Calculated properties

Sr3RuO5 (space group P4/mbm, no. 127) (double counting: following, bands: r2scan, kelvin: 600, wavelength: 633) was studied in r2SCAN+DMFT at 600 K with no U on the anions, paramagnetic, where its energy of the lowest plasmon by DMFT, for the best-conducting or the mean polarisation equals 1.40 eV.